Computed values

Calculations on Pnma ThS2(011) on top of F-43m GaAs(110) with r²SCAN+rVV10 with HSE06 band edges yield a valence offset (film less substrate) of -1.22 eV and a conduction offset (film less substrate) of -0.879 eV.

With DFT (r2SCAN), we obtain for monoclinic Cu2GeHgSSe3 (Cm) a volume of 22 Å³ per atom.

With r²SCAN with HSE06 band edges, we obtain for Sr on Ga's site in Sr3Ga4O9 (P-1) (site 2i at 0.25 0.75 0.44) an emission width at 300 K (electron capture at charge 0) of 0.67 eV.

Calculations on orthorhombic barium triselenide (BaSe3) (P2_12_12) with r²SCAN+rVV10 yield a shear modulus of 19.0 GPa, a Young's modulus of 47.5 GPa, a Poisson ratio of 0.25, a density of 5.16 g/cm³, a hydrostatic bulk modulus of 31.2 GPa and a universal anisotropy index of 0.20. Measurements on BaSe3 (BaS3 type, P-421m) find a density of 5.52 g/cm³ (X-ray powder diffraction).

With r²SCAN+U, we obtain for rhombohedral F6FeSc (R-3) an electrons per atom (filled shells, Fe 3d) of 5.5, a band centre from the valence band top (filled shells, Fe 3d) of -4.73 eV, an electrons per atom (filled shells, Sc 3d) of 1.0, a band centre from the valence band top (filled shells, Sc 3d) of -2.40 eV, an electrons per atom (filled shells, F 2p) of 5.6 and a band centre from the valence band top (filled shells, F 2p) of -1.75 eV.

Calculations on M'-gadolinium tantalate with hybrid DFT (HSE06) yield a calculated band gap of 5.7 eV.

Calculations on holes in monoclinic Ag2GeTe3 (Cc) with HSE06+SOC yield a highest power factor over relaxation time (300 K) of 4.9 ×10¹⁰ W/(m K² s), a highest power factor over relaxation time (600 K) of 16 ×10¹⁰ W/(m K² s) and a highest power factor over relaxation time (900 K) of 27 ×10¹⁰ W/(m K² s).

Calculations on monoclinic CdKLiO2 (C2/m) with DFT (r2SCAN) yield a quadrupole coupling size (Li) of 0.078 MHz, a highest NQR line (Li) of 0.041 MHz, a field gradient Vzz (Cd) of 17.0 ×10²¹ V/m² and a field gradient's asymmetry (Cd) of 0.20.

With DFT (r2SCAN), we obtain for monoclinic BF5Mg (C2/c) a quadrupole coupling size (B) of 0.121 MHz and a highest NQR line (B) of 0.067 MHz.

Calculations on langbeinite-type Ni2O12Rb2S3 with r²SCAN+U yield a shear modulus of 41 GPa and a Young's modulus of 103 GPa.

With r²SCAN+rVV10, we obtain for triclinic C26H40FeN2O2 (P-1) an electron mass (at 13° from c) of 8.8 m_e and an electron mass (at 9° from a) of 21 m_e.

Calculations on C24H22N8O8Zn (P-1) with r²SCAN+rVV10 yield an electron mass (at 7° from a) of 3.3 m_e, an electron mass (at 11° from c) of 8.9 m_e and an electron mass (at 10° from the normal to the ac plane) of 18 m_e.

Calculations on triclinic C8H14S4 (P-1) with r²SCAN+rVV10 yield a hole mass (at 10° from [1−10]) of 8.7 m_e and a hole mass (at 18° from [110]) of 13 m_e.

With r²SCAN+SOC, we obtain for orthorhombic Ba3SeTe2 (Immm) a undoped carriers of each sign (900 K) of 1.5e+15 per cm³.

Calculations on CaCoF5 (C2/c) with r²SCAN+U yield a nearest neighbours (Co–F) of 1.83 Å and a nearest neighbours (Ca–F) of 2.24 Å.

With DFT-PBEsol, we obtain for monoclinic Al2Cu7O10 (C2/m) a formation energy of -1.2 eV per atom.

With DFT-PBEsol, we obtain for tetragonal Be2SSe (P-4m2) (at 1.5 GPa) a lowest optical phonon at the zone centre (negative if imaginary) of 179.5 cm⁻¹.

Calculations on monoclinic RaCl2·2H2O (P2_1/c) with DFT (r2SCAN) yield an electrons per atom (filled shells, O 2p) of 5.1, a band centre from the valence band top (filled shells, O 2p) of -3.72 eV, an electrons per atom (filled shells, H 1s) of 0.4, a band centre from the valence band top (filled shells, H 1s) of -6.45 eV, an electrons per atom (filled shells, Cl 3p) of 5.7 and a band centre from the valence band top (filled shells, Cl 3p) of -0.58 eV.

Calculations on monoclinic Ge3PdSc3 (C2/m) with DFT (r2SCAN) yield a colour CIELAB (L*) of 74, a colour CIELAB (a*) of -1, a colour CIELAB (b*) of 2 and a colour CIELAB (C*) of 2.

Calculations on V(F) in rhombohedral lanthanum oxyfluoride (in the growth that favours it most) with r²SCAN with HSE06 band edges yield a formation energy with Fermi level at valence band top (charge +1) of -4.09 eV and a formation energy with Fermi level at valence band top (charge -1) of 5.49 eV.

Calculations on Ti4N (Cmmm) with r²SCAN+DMFT at 600 K with a fixed double counting, paramagnetic yield a paramagnet's gap by DMFT of 0.0 eV, a mass enhancement by DMFT of 1.17, an electronic heat capacity coefficient γ by DMFT, per formula unit of 6.5 mJ/(mol K²), an instantaneous local moment by DMFT of 1.588 μB and a lasting local moment by DMFT of 0.11 μB.

With DFT (r2SCAN), we obtain for orthorhombic IrTiZr (Pnma) a resistivity times mean free path along worst axis of 23.2 ×10⁻¹⁶ Ω m².

Calculations on a (1 0 0) slab of orthorhombic La5Pb2Sb (Pbam) with r²SCAN+rVV10 yield a work function of 2.4 eV.

With r²SCAN+U shifted to the HSE06 gap, we obtain for monoclinic CeCl6K2Tl (P2_1/c) a refractive index at 589 nm (at 14° from c) of 1.62, a refractive index at 589 nm (at 19° from a) of 1.63 and a refractive index at 589 nm (along b) of 1.63.

Calculations on hexagonal Ag5Mg (P-62m) with DFT (r2SCAN) yield a permittivity at 633 nm (ε1) of -21 and a permittivity at 633 nm (ε2) of 5.1.

Calculations on trigonal AsCrO6Sr (P312) with r²SCAN+U yield a bulk over shear modulus of 2.39, a longitudinal sound speed of 6.29 km/s, a transverse sound speed of 3.26 km/s, a mean sound speed of 3.65 km/s, a Debye temperature of 468 K and a minimum lattice thermal conductivity of 1.3 W/(m K).

With r²SCAN+rVV10 with HSE06 band edges, we obtain for Mg on Cu's site in TlCuThSe3 (Cmcm) (in the growth that favours it most) (remark: further charges may be stable) a formation energy with Fermi level in mid gap of 0.94 eV.

Calculations on KCu7S4 (P1) with r²SCAN shifted to the HSE06 gap yield a calculated onset above band gap of 0.04 eV, an onset of direct absorption at 10 per μm of 2.45 eV, a direct absorption at 589 nm of 5.1 per μm and an efficiency of an ideal solar cell 0.5 μm thick by direct absorption of 30.6 %.

With r²SCAN+rVV10, we obtain for Pm-3m BaMoO3(100) on Fddd SrN6(011) a shortest distance across of 2.19 Å and an interface dipole of -0.394 eV.

Calculations on Cu2Tl2Se3S (C2) (at 4 GPa) with DFT (LDA) (remark: without LO-TO splitting) yield a highest zone-center phonon frequency of 348 cm⁻¹.

Calculations on P-copper(I) tetrathiomolybdate with DFT (r2SCAN) (remark: signs depend on the cell's orientation) yield a second-harmonic coefficient (d14) of 11.1 pm/V.

With r²SCAN+rVV10 shifted to the HSE06 gap, we obtain for orthorhombic AgBaSe3Y (Cmcm) a refractive index at long wavelengths of 2.56, an electronic permittivity of 6.55, a refractive index at 589 nm of 2.76, a birefringence at long wavelengths of 0.052, a birefringence at 589 nm of 0.078 and an onset of direct absorption at 1 per μm of 2.50 eV.